DFT results

| Crystal | Symmetry | Functional | Remark | Result |
|---|---|---|---|---|
| Li2UF8 | I4/mmm | r2SCAN | - | volume of the conventional unit cell (Z = 2) 269.9 Å³ |
| GeSi3 | Fmm2 | PET-OMAD-S (machine-learned potential) | - | volume of the conventional unit cell 348.1 Å³; number of formula units Z 4 |
| Bi3AsS3Te3 | Pm | LDA | - | volume of the conventional unit cell (Z = 1) 274.2 Å³ |
| ordered GaAs0.5Sb0.5 | C2/m | PBEsol | - | volume of the conventional unit cell (8 atoms) 167.0 Å³ |
| lithium calcium germanate | I-42m | PBE | - | volume of the conventional unit cell (Z = 2) 182.0 Å³ |
| Ti2CoCu | P21/m | PET-OMat-S (machine-learned potential) | - | volume of the conventional unit cell (Z = 2) 111.2 Å³ |
| ordered MnGe0.5Si0.5As2 | I-4 | r2SCAN | not the ground state | volume of the conventional unit cell 372.9 Å³; number of atoms in the cell 16; volume per atom 23.31 Å³ |
| Ba2LaTaO6 (barium lanthanum tantalum oxide) | C2/m | r2SCAN | - | volume of the conventional unit cell 323.8 Å³; number of formula units Z 2 |